tetragonal YOF (P4/nmm) was studied in DFT (r2SCAN), where its RMS displacement per Cartesian direction of O atoms at 0 K equals 5.2 pm, its RMS displacement per Cartesian direction of O atoms at 300 K equals 7.3 pm, its RMS displacement per Cartesian direction of F atoms at 0 K equals 6.4 pm, its RMS displacement per Cartesian direction of F atoms at 300 K equals 10.3 pm, its RMS displacement per Cartesian direction of Y atoms at 0 K equals 3.4 pm and its RMS displacement per Cartesian direction of Y atoms at 300 K equals 6.4 pm.